TlMgUBr6 (P-31c) | r²SCAN+U | electron density of states mass: 0.83 m_e | effective density of conduction states at 300 K: 1.9e+19 per cm³ | distance to the next conduction band of its spin: 0.00 eV | distance to the conduction bottom of the other spin: 0.31 eV | hole density of states mass: 30 m_e | effective density of valence states at 300 K: 4.1e+21 per cm³
C₆H₈Cl₂N₄S₂ (#14) | r²SCAN+rVV10 | electron density of states mass: 12 m_e | effective density of conduction states at 300 K: 1e+21 per cm³ | distance to the next conduction band: 0.00 eV | hole mass: 1.7 m_e | hole density of states mass: 1.7 m_e | effective density of valence states at 300 K: 5.5e+19 per cm³
CdAu₂O₄ (#88) | r²SCAN | electron density of states mass: 4.5 m_e | effective density of conduction states at 300 K: 2.4e+20 per cm³ | distance to the next conduction band: 0.52 eV | hole mass: 2.1 m_e | hole density of states mass: 2.1 m_e | effective density of valence states at 300 K: 7.6e+19 per cm³
FrRb₂Au₃Sb₂ (#166) | r²SCAN+rVV10 | electron density of states mass: 0.31 m_e | effective density of conduction states at 300 K: 4.4e+18 per cm³ | distance to the next conduction band: 0.56 eV | hole mass: 0.50 m_e | hole density of states mass: 2.1 m_e | effective density of valence states at 300 K: 7.9e+19 per cm³